Simulation summary

cubic LiMg2Ag (Fm-3m); MACE-MPA-0 (machine-learned potential); conventional cell volume 296.9 Å³; number of formula units Z 4
half-Heusler YNiBi (F-43m); PBE; conventional cell volume 276.4 Å³; number of formula units Z 4
rhombohedral AuZn5Ga4 (R-3m); PBEsol; conventional cell volume (hexagonal axes, 30 atoms) 475.2 Å³; volume per atom 15.84 Å³
orthorhombic zinc germanate (Cmc2_1); r²SCAN; conventional cell volume 269.3 Å³; number of formula units Z 4
hexagonal titania (P6_222); MACE-MPA-0 (machine-learned potential); conventional cell volume 182.1 Å³; number of atoms in the cell 9
KLi2AcBi2 (P-3m1); HSE06; conventional cell volume 191.6 Å³; number of formula units Z 1
Na2SrSiO4 (I-42m); r²SCAN; conventional cell volume 208.8 Å³; number of atoms in the cell 16
cubic Zr4CN3 (Pm-3m); PBEsol; conventional cell volume 96.30 Å³; number of atoms in the cell 8; volume per atom 12.04 Å³
Sb2SeTe2 (R-3m); PET-OMat-S+D3(BJ) (machine-learned potential); conventional cell volume (hexagonal axes, 30 atoms) 897.8 Å³
half-Heusler zirconium nickel tin (F-43m); PET-OMAD-S (machine-learned potential); conventional cell volume (12 atoms) 223.4 Å³
monoclinic WNbV2C3 (Cm); HSE06; conventional cell volume (Z = 2) 147.8 Å³
orthorhombic CsKAgSb (Ama2); vdW-DF3-opt2; conventional cell volume (Z = 4) 597.1 Å³
monoclinic CsLi3S2 (C2/m); r²SCAN; conventional cell volume 527.3 Å³; number of formula units Z 4
tetragonal HfTaC2 (P4/mmm); PET-OMat-S (machine-learned potential); conventional cell volume (4 atoms) 47.19 Å³
cubic Na4BrF3 (Pm-3m); vdW-DF-cx; conventional cell volume 142.2 Å³; number of formula units Z 1; volume per atom 17.77 Å³
hexagonal Sc3Nb2Si3 (P6_3/mcm); PBEsol; conventional cell volume 279.8 Å³; number of formula units Z 2; volume per atom 17.49 Å³
monoclinic Y2Cu3Ga (Cm); MACE-MPA-0 (machine-learned potential); conventional cell volume (Z = 2) 224.3 Å³
Rb2Zn3SiAs4 (C222); r2SCAN+rVV10; conventional cell volume (20 atoms) 475.8 Å³
BaPdZn (P63/mmc); r²SCAN; conventional cell volume (6 atoms) 159.8 Å³
cubic copper(III) fluoride (Pm-3m); r²SCAN; conventional cell volume (4 atoms) 51.64 Å³
Hf2CN4 (P-3m1); HSE06; conventional cell volume (Z = 1) 86.13 Å³
monoclinic Au3Zn7Cu (Cm); PBEsol; conventional cell volume 315.7 Å³; number of formula units Z 2; volume per atom 14.35 Å³
double perovskite Ba2CuOsO6; PBEsol; conventional cell volume (Z = 2) 263.6 Å³
orthorhombic Cs2Pd3USe6 (Fmmm); r2SCAN+rVV10; conventional cell volume 2774 Å³; number of formula units Z 8
triclinic CoTa2O7 (P-1); r2SCAN+U+rVV10; conventional cell volume (Z = 6) 643.2 Å³
cubic krypton (Fm-3m); HSE06+D3; conventional cell volume 223.6 Å³; number of atoms in the cell 4
BN (F-43m); PET-OMAD-S (machine-learned potential); conventional cell volume (8 atoms) 46.83 Å³
rhombohedral ordered Mg0.2Cd0.2Zn0.6S (R3m); PBEsol; conventional cell volume (hexagonal axes, 30 atoms) 628.3 Å³
cubic RuPo2 (Pa-3); r2SCAN+rVV10; conventional cell volume 295.3 Å³; number of atoms in the cell 12; volume per atom 24.61 Å³
hexagonal Y3Rh2PdIn3 (P-62m); r²SCAN; conventional cell volume 192.1 Å³; number of atoms in the cell 9
rhombohedral Ti5InC4 (R3m); r²SCAN; conventional cell volume (hexagonal axes, Z = 3) 366.6 Å³; volume per atom 12.22 Å³
orthorhombic In3AsS2 (Pmn2_1); r2SCAN+rVV10; conventional cell volume 340.6 Å³; number of atoms in the cell 12